{"formula": "NbPt2", "sg": "Immm", "xc": "r2SCAN", "electronic density of states near the Fermi level (within about 0.2 eV) [states/eV per atom]": 0.524, "mean Fermi speed [10⁵ m/s]": 6.406}
{"formula": "rhombohedral K2MoBr6", "sg": "R-3", "xc": "TM", "electronic density of states near the Fermi level (within about 0.2 eV) [states/eV per atom]": 0.573, "degree of spin polarisation around EF [%]": 100, "largest atomic spin magnetic moment [μB]": 1.722}